Computed values

compound, space group, method, energy above hull [meV/atom], cohesive energy [eV/atom], density [g/cm³], formation energy with spin-orbit coupling [eV/atom], experimental value
rhombohedral BaSnF6, R-3m, r2SCAN, 6, 4.69, 5.08, -3.361, -
tetragonal Cs2NaNpCl6, I4/m, r2SCAN+rVV10, 3, 3.96, 3.88, -2.385, Cs2NaNpCl6 (Fm-3m): formation enthalpy = -2217.2 kJ/mol (298.15 K)